orthorhombic PbGe5 (Imm2, No. 44) | HSE06 | cell volume V: 306.8 Å³ | number of atoms in the cell: 12
CdZn2Se3 (P3m1) | LDA | cell volume V: 139.4 Å³ | number of formula units Z: 1 | volume per atom: 23.23 Å³
cubic MgLuCu2 (Fm-3m, No. 225) | LDA | cell volume V: 258.2 Å³ | number of formula units Z: 4 | volume per atom: 16.14 Å³
cubic Cs2RbCrF6 (Fm-3m, No. 225) | MACE-MPA-0 (machine-learned potential) | cell volume V: 838.1 Å³ | number of formula units Z: 4 | volume per atom: 20.95 Å³
trigonal Ti5Ni7 (P-3m1, No. 164) | PET-OMat-S (machine-learned potential) | cell volume V: 156.7 Å³ | number of formula units Z: 1
monoclinic MgCoF5 (C2/c, No. 15) | PBE+U | cell volume V: 346.1 Å³ | number of formula units Z: 4
ZnIn2SnO6 (R3) | r2SCAN+rVV10 | cell volume V (hexagonal axes): 358.8 Å³ | number of atoms in the cell: 30
pyrochlore lanthanum hafnium oxide (Fd-3m, No. 227) | r2SCAN0 | cell volume V: 1238 Å³ | number of formula units Z: 8 | volume per atom: 14.07 Å³
TlLaF6 (Pmn21) | r²SCAN | cell volume V: 216.6 Å³ | number of formula units Z: 2
tetragonal AgSiBTe4 (I-4, No. 82) | r2SCAN+rVV10 | cell volume V: 379.7 Å³ | number of atoms in the cell: 14 | volume per atom: 27.12 Å³
orthorhombic calcium metatantalate | PBE+D3 | cell volume V (Z = 4): 448.9 Å³ | volume per atom: 12.47 Å³
cubic YAu3 (Pm-3m, No. 221) | GGA-PBEsol | cell volume V (4 atoms): 78.14 Å³
monoclinic Al12P6BiSb4As (Cm, No. 8) | GGA-PBEsol | cell volume V: 1164 Å³ | number of formula units Z: 2
rhombohedral V3Mn2Al2 (R-3m, No. 166) | r²SCAN | cell volume V (hexagonal axes, 21 atoms): 286.4 Å³
monoclinic Ba3Zn2Sb4 (C2/m, No. 12) | r2SCAN+rVV10 | cell volume V: 595.1 Å³ | number of formula units Z: 2
hexagonal germania | LDA+U | cell volume V: 111.5 Å³ | number of atoms in the cell: 9 | volume per atom: 12.39 Å³
rhombohedral Cd3HgZn4S8 (R3m, No. 160) | PET-OMat-S (machine-learned potential) | cell volume V (hexagonal axes, 48 atoms): 1113 Å³
triclinic Be2VF6 (P-1, No. 2) | r2SCAN+U | cell volume V (18 atoms): 211.3 Å³
triclinic Ga5SbP3As (P1, No. 1) | GGA-PBE | cell volume V: 229.8 Å³ | number of formula units Z: 1
monoclinic W3TaS2Se6 (Pm, No. 6) | GFN1-xTB (tight binding) | cell volume V: 216.1 Å³ | number of atoms in the cell: 12
trigonal GaSb3N3As (P3m1, No. 156) | SCAN | cell volume V: 156.7 Å³ | number of atoms in the cell: 8 | volume per atom: 19.58 Å³
hexagonal Fe6GaGe (P-6m2, No. 187) | SevenNet-l3i5 (machine-learned potential) | cell volume V (Z = 1): 97.20 Å³
orthorhombic KFe2Te2 (Cmmm, No. 65) | r²SCAN | cell volume V: 527.0 Å³ | number of formula units Z: 4
monoclinic TaCrC (Cm, No. 8) | r²SCAN | cell volume V: 229.0 Å³ | number of atoms in the cell: 18 | volume per atom: 12.72 Å³
rhombohedral BaCa3Au6Cu2 (R3m, No. 160) | HSE06 | cell volume V (hexagonal axes): 778.3 Å³ | number of atoms in the cell: 36
orthorhombic Cs2PdBi2 (Cmcm, No. 63) | GGA-PBEsol | cell volume V: 790.0 Å³ | number of formula units Z: 4 | volume per atom: 39.50 Å³
orthorhombic Hf2MnGa2Si (Pbcm, No. 57) | GGA-PBE | cell volume V (24 atoms): 409.9 Å³
Ti4MoWAl6 (C2/m) | HSE06 | cell volume V: 373.7 Å³ | number of atoms in the cell: 24 | volume per atom: 15.57 Å³
O1-nickel dioxide | PBE+D3(BJ) | cell volume V (3 atoms): 30.38 Å³
La2Mn4RhB4 (Fmmm) | r²SCAN | cell volume V: 593.1 Å³ | number of formula units Z: 4
K2LaSbTe3S (Pm) | PET-OMat-S+D3(BJ) (machine-learned potential) | cell volume V: 272.4 Å³ | number of formula units Z: 1 | volume per atom: 34.05 Å³
triclinic RhS2O6F2 (P-1, No. 2) | r2SCAN+rVV10 | cell volume V (11 atoms): 145.9 Å³